Simulation summary

| Compound | Space group | Theory | Density of states N(E) averaged over approximately EF ± 0.2 eV [states/eV per atom] |
|---|---|---|---|
| A15 V3Ga | Pm-3n | rSCAN | 1.718 |